First-principles data

[PET-OMAD-S (machine-learned potential)] low cristobalite (silica), at 6 GPa: bulk modulus = 46 GPa [measured: SiO2 (α-cristobalite (cristobalite I), P41212) at ambient pressure: bulk modulus = 11.5 GPa]
[SevenNet-0 (machine-learned potential)] WVC2 [P-6m2]: bulk modulus = 310 GPa
[r2SCAN+rVV10] Pb3La2Cl12 [P-3], without spin polarization: bulk modulus = 43 GPa
[r2SCAN+rVV10] GdCr2 [C2]: bulk modulus = 59 GPa
[DFT (PBE)] Ti15Ga2Sn3 [Cm]: bulk modulus = 116 GPa
[r2SCAN meta-GGA] tetragonal gadolinium disilicide: bulk modulus = 89 GPa
[r2SCAN meta-GGA] ZnGeTeO6 [P42nm]: bulk modulus = 206 GPa
[r2SCAN meta-GGA] YTh2Mg3 [P-3m1]: bulk modulus = 50 GPa
[r2SCAN+U] MgMnAl2O6 [R3]: bulk modulus = 224 GPa
[PET-MAD-S 1.6 (machine-learned potential)] PdCuSnSb [P3m1]: bulk modulus = 88 GPa
[r2SCAN+U] CoNbO4 [C2/m]: bulk modulus = 192 GPa
[DFT (PBEsol)] NbMoAlC [P-6m2]: bulk modulus = 194 GPa